| crystal | symmetry | theory | result |
|---|---|---|---|
| HgGa2O4 | Fd-3m | the study of doping limits (r2SCAN, against HSE06's band edges) | n-type doping limit below the conduction band minimum -0.448 eV; p-type doping limit above the VBM 2.40 eV |
| orthorhombic Cs₃InSb₂ | Ibam | the study of doping limits (r2SCAN+rVV10, against HSE06's band edges) | n-type doping limit below the conduction band minimum 0.18 eV |
| monoclinic Ag₂Ga₃Mg₂NaS₈ | Pc | the study of doping limits (r2SCAN, against HSE06's band edges) | n-type doping limit below the conduction band minimum 0.91 eV; p-type doping limit above the VBM 0.71 eV; min(n-type doping limit below CBM, p-type doping limit above VBM) 0.71 eV |
| Ag2CdSiTe4 | I-42m | the study of doping limits (r2SCAN, against HSE06's band edges) | n-type doping limit below the conduction band minimum 0.58 eV; p-type doping limit above the VBM 0.06 eV |
| triclinic Na₄S₂₀W₅ | P1 | the study of doping limits (r2SCAN+rVV10, against HSE06's band edges) | n-type doping limit below the conduction band minimum 0.27 eV |
| tetragonal In₅NaSe₁₀Tl₄ | I4/m | the study of doping limits (r2SCAN+rVV10, against HSE06's band edges) | n-type doping limit below the conduction band minimum 0.41 eV; p-type doping limit above the VBM -0.54 eV |
| Bi3InSe6 | R3m | the study of doping limits (r2SCAN+rVV10, against HSE06's band edges) | n-type doping limit below the conduction band minimum -0.08 eV |